{"formula": "MgPtF₆", "sg": "R3̄", "case": "300 K", "xc": "r²SCAN", "third-order force as a percentage of the second-order force for classical thermal displacements": 16, "4ph percentage of the scattering rate of heat-carrying modes": 8, "wave-like tunneling share of κ_L in percent": 3}
{"formula": "gallium tantalate (GaTaO₄)", "sg": "Pnc2", "case": "300 K", "xc": "r²SCAN", "third-order force as a percentage of the second-order force for classical thermal displacements": 13, "4ph percentage of the scattering rate of heat-carrying modes": 5, "wave-like tunneling share of κ_L in percent": 7}
{"formula": "K4SnTe2Se2", "sg": "Pnma", "case": "at 300 K", "xc": "r²SCAN+rVV10", "third-order force as a percentage of the second-order force for classical thermal displacements": 24, "4ph percentage of the scattering rate of heat-carrying modes": 10, "wave-like tunneling share of κ_L in percent": 33}
{"formula": "LiCuO₂", "sg": "C2/m", "case": "300 K", "xc": "r²SCAN", "third-order force as a percentage of the second-order force for classical thermal displacements": 17, "4ph percentage of the scattering rate of heat-carrying modes": 17, "wave-like tunneling share of κ_L in percent": 2}
{"formula": "marcasite-type iron diphosphide", "case": "600 K", "xc": "r²SCAN", "third-order force as a percentage of the second-order force for classical thermal displacements": 16, "4ph percentage of the scattering rate of heat-carrying modes": 12, "wave-like tunneling share of κ_L in percent": 1}
{"formula": "BaAg6O4", "sg": "Pnna", "case": "at 300 K", "xc": "r²SCAN", "third-order force as a percentage of the second-order force for classical thermal displacements": 26, "4ph percentage of the scattering rate of heat-carrying modes": 23, "wave-like tunneling share of κ_L in percent": 57}
{"formula": "Mn₂RhSe₄", "sg": "Cm", "case": "300 K", "xc": "r²SCAN", "third-order force as a percentage of the second-order force for classical thermal displacements": 21, "4ph percentage of the scattering rate of heat-carrying modes": 5, "wave-like tunneling share of κ_L in percent": 9}
{"formula": "HfFeRuSn", "sg": "F4̄3m", "case": "600 K", "xc": "r²SCAN", "third-order force as a percentage of the second-order force for classical thermal displacements": 17, "4ph percentage of the scattering rate of heat-carrying modes": 10, "wave-like tunneling share of κ_L in percent": 1}
{"formula": "praseodymium indate perovskite", "case": "300 K", "xc": "r²SCAN", "third-order force as a percentage of the second-order force for classical thermal displacements": 16, "4ph percentage of the scattering rate of heat-carrying modes": 14, "wave-like tunneling share of κ_L in percent": 12}
{"formula": "Ba₂Cd(BO₃)₂", "sg": "C2/m", "case": "300 K", "xc": "r²SCAN", "third-order force as a percentage of the second-order force for classical thermal displacements": 15, "4ph percentage of the scattering rate of heat-carrying modes": 10, "wave-like tunneling share of κ_L in percent": 11}
{"formula": "tantalum trisulfide (TaS₃)", "sg": "P2₁/m", "case": "300 K", "xc": "r²SCAN+rVV10", "third-order force as a percentage of the second-order force for classical thermal displacements": 13, "4ph percentage of the scattering rate of heat-carrying modes": 12, "wave-like tunneling share of κ_L in percent": 3}
{"formula": "CuAu-type In₀.₅Ga₀.₅P", "case": "600 K", "xc": "r²SCAN", "third-order force as a percentage of the second-order force for classical thermal displacements": 22, "4ph percentage of the scattering rate of heat-carrying modes": 38, "wave-like tunneling share of κ_L in percent": 0.00}
{"formula": "Ti₃TaN₄", "sg": "Pm3̄m", "case": "300 K", "xc": "r²SCAN", "third-order force as a percentage of the second-order force for classical thermal displacements": 14, "4ph percentage of the scattering rate of heat-carrying modes": 24, "wave-like tunneling share of κ_L in percent": 2}
{"formula": "CaTa4O11", "sg": "P6322", "case": "at 300 K", "xc": "r²SCAN", "third-order force as a percentage of the second-order force for classical thermal displacements": 12, "4ph percentage of the scattering rate of heat-carrying modes": 17, "wave-like tunneling share of κ_L in percent": 26}
{"formula": "tritin tetroxide (Sn₃O₄)", "sg": "P4₂/mbc", "case": "600 K", "xc": "r²SCAN", "third-order force as a percentage of the second-order force for classical thermal displacements": 24, "4ph percentage of the scattering rate of heat-carrying modes": 13, "wave-like tunneling share of κ_L in percent": 13}
{"formula": "Ca₃CoScO₆", "sg": "R3̄c", "case": "300 K", "xc": "r²SCAN+U", "third-order force as a percentage of the second-order force for classical thermal displacements": 13, "4ph percentage of the scattering rate of heat-carrying modes": 7, "wave-like tunneling share of κ_L in percent": 8}